Computed values

## Mn4Co2MgO12 (C2)
r2SCAN+U+rVV10 results
formation energy: -1.7 eV per atom

## GaN, Cr migration by the interstitial mechanism, wurtzite, charge +3, unpaired electrons: 3
r2SCAN results
remark: this method missed its lab check
migration barrier (within the (0 0 1) plane): 2.17 eV

## AlPd3 (I4/mmm)
HSE06 results
calculated band gap: 0.0 eV

## AlInSb2 (P-4m2)
r2SCAN + SOC results
remark: The undoped crystal's own electrons and holes change the coefficient by 10 μV/K or more up to 10¹⁸ per cm³ at 900 K, and the second set's often at heavier doping and lower temperature too. Those values hang on the gap, and on giving electrons and holes the same relaxation time. r2SCAN usually makes a gap too narrow. HSE06 gives these bands a gap of 1.02 eV
undoped Seebeck coefficient with scattering by density of states (600 K): -269 μV/K
undoped Seebeck coefficient with scattering by density of states (900 K): -202 μV/K

## IrSbSe4 (C2/m), (100) surface, ending in Se over Se and IrSb, from the bulk band edges
HSE06 results
surface electron affinity: 4.7 eV

## VScCsBr6 (P312)
r2SCAN+U+rVV10 results
nearest neighbours (Sc–Br): 2.65 Å
nearest neighbours (V–Br): 2.65 Å
nearest neighbours (Cs–Br): 3.56 Å

## Zn10Mn4V (C2/m)
r2SCAN results
magnetic moment: 0.0 μB per atom

## K2Te (Fm-3m), interstitial H
HSE06 results
transition level above valence band (+1/-1): 1.80 eV
transition level below conduction band (+1/-1): 1.19 eV

## Ta3NbNi4Ga4 (P-43m)
PBEsol results
volume: 15 Å³ per atom

## CoHfGe2 (P4/nmm)
r2SCAN results
bulk modulus: 130 GPa

## Al4NiSr (Cmcm)
r2SCAN results
volume: 19 Å³ per atom

## Mg3SnS4 (P4/mmm), +1.8% shear strain between [100] and [001]
PBEsol results
lowest optical phonon at the zone centre (negative if imaginary): 65.51 cm⁻¹

## Pd2Ni2Ti2HfAs4 (Pm)
HSE06 + SOC results
undoped Seebeck coefficient (third, 300 K): -20 μV/K
undoped Seebeck coefficient (third, 600 K): -23 μV/K
undoped Seebeck coefficient (third, 900 K): -34 μV/K

## film of RuO2(101) (P42/mnm) on Sr2Sn(101) (Pnma)
r2SCAN+rVV10 results
shortest distance across: 2.18 Å
interface dipole: 2.41 eV

## Pd8Sr3Ba (R3m)
r2SCAN results
unscreened plasma energy of free electrons: 2.52 eV
lowest plasmon: 7.96 eV
sunlight absorbed by an opaque piece: 47 %
daylight through a 10 nm film: 23 %
width of hyperbolic range: 0.00 eV
mean interband ε2 from 800 to 2500 nm: 25

## AgCo3La6 (P21/m)
r2SCAN results
states at the Fermi level per eV per atom of its element (La 5d): 0.71
states at the Fermi level per eV per atom of its element (La 4f): 0.063
states at the Fermi level per eV per atom of its element (Co 3d): 0.22
states at the Fermi level per eV per atom of its element (Ag 4d): 0.026

## a-Hf21Si10Zr2.3O66.7
r2SCAN+rVV10 results
remark: a learned potential made the glass
density: 6.960 g/cm³
Young's modulus: 121.090 GPa
mean coordination of the cations: 5.605
mean bond length: 2.008 Å
formation energy: -3.464 eV/atom

## MgSr2RaSi2O8 (P-3m1)
r2SCAN results
hole mass (in the ab plane): 4.3 m_e
hole mass (along c): 1.3 m_e

## ZnCuZr (P-62m)
r2SCAN results
interband ε2 (3 eV): 9.1
interband ε2 (5 eV): 9.5

## Cd2SrAs2 (P-3m1)
HSE06 results
calculated least direct gap: 0.93 eV
calculated band gap with spin-orbit coupling: 0.83 eV

## BClBrI (P21/m), at 1 gigapascals
r2SCAN+D3(BJ) results
lowest optical phonon at the zone centre (negative if imaginary): 29.90 cm⁻¹

## ε-bismuth trioxide
r2SCAN results
electron Frohlich coupling: 2.40
electron polaron binding: 99 meV
electron polaron mass: 0.97 m_e
hole Frohlich coupling: 3.29
hole polaron binding: 138 meV
hole polaron mass: 2.7 m_e

## CaSc4Zn5 (P4/mmm)
r2SCAN+rVV10 results
remark: doubtful: it includes the strain energy of another functional's geometry
formation energy: -0.4 eV per atom

## Au4MgSc3(01-18) surface (R-3m)
r2SCAN+rVV10 results
surface energy: 1.4 J/m²

## HgGeTe (P3m1)
r2SCAN + SOC results
remark: The undoped crystal's own electrons and holes change the coefficient by 10 μV/K or more up to 10²¹ per cm³ at 300 K, up to 10²¹ at 600 K and up to 10²¹ at 900 K, and the second set's often at heavier doping and lower temperature too. Those values, of which some even have their sign reversed, hang on the overlap, and on giving electrons and holes the same relaxation time. r2SCAN can close a real gap. HSE06 gives these bands no gap
undoped conductivity over relaxation time (a, 300 K): 260 ×10¹⁸ per Ω m s
undoped conductivity over relaxation time (a, 600 K): 260 ×10¹⁸ per Ω m s
undoped conductivity over relaxation time (a, 900 K): 270 ×10¹⁸ per Ω m s
undoped conductivity over relaxation time (c, 300 K): 350 ×10¹⁸ per Ω m s
undoped conductivity over relaxation time (c, 600 K): 350 ×10¹⁸ per Ω m s
undoped conductivity over relaxation time (c, 900 K): 350 ×10¹⁸ per Ω m s

## Ga3Pd2NiSc3 (P-62m)
r2SCAN results
interband ε2 (3 eV): 13
interband ε2 (5 eV): 6.9

## K2NaCoC6N6(001) surface (P21/c), outermost layer N, subsurface K and C
r2SCAN results
surface energy: 0.2 J/m²

## Ba3Hf2O7 (I4/mmm), N on O's site, site 8g at 0 0.5 0.1
r2SCAN with HSE06 band edges results
remark: further charges may be stable
zero phonon line (electron capture at charge 0): 3.12 eV

## germanium replacing silicon at the interface between ZrSi2(010) and Si(001), impurity sheet density 0.42×10¹⁴ cm⁻²
r2SCAN results
remark: the contact is strongly strained; an idealized interface; this method failed its lab check
segregation energy (from the interior of Si): -0.05 eV
segregation energy (from the interior of ZrSi2): 0.05 eV

## MgC20N2F28 (P-1)
r2SCAN+rVV10 shifted to the HSE06 gap results
onset of direct absorption at 1 per μm: 5.32 eV
calculated onset above band gap: 0.26 eV
onset of direct absorption at 10 per μm: 5.56 eV
direct absorption at 589 nm: 0.00 per μm
efficiency of an ideal solar cell 0.5 μm thick by direct absorption: 0.0 %

## Au3LaCa2 (Cmmm)
r2SCAN results
unscreened plasma energy of free electrons: 4.96 eV
least unscreened plasma energy over polarisations: 4.16 eV
lowest plasmon: 2.72 eV
width of clear window above plasmon: 0.00 eV
plasmonic quality −ε1/ε2 at 633 nm: 1.0
sunlight absorbed by an opaque piece: 33 %

## brownmillerite In2Sr2O5 (Ima2)
r2SCAN results
refractive indices for light polarised (along a): 1.990
refractive indices for light polarised (along b): 1.951
refractive indices for light polarised (along c): 1.953